- Mg₄VO₅ in I4/m: r²SCAN+U largest local spin moment inside an integration sphere 2.20 μ_B
- Ca₂MnTaO₆ in P2₁/c: r²SCAN+U largest local spin moment inside an integration sphere 3.31 μ_B, relative energy of the lowest-lying non-altermagnetic spin structure (lowest altermagnet taken as zero) -2.4 meV per magnetic atom
- AgPbF₆ in P1̄: r2SCAN meta-GGA largest local spin moment inside an integration sphere 0.59 μ_B
- Sc₈RhCu₂ in C2/m: r2SCAN meta-GGA largest local spin moment inside an integration sphere 0.15 μ_B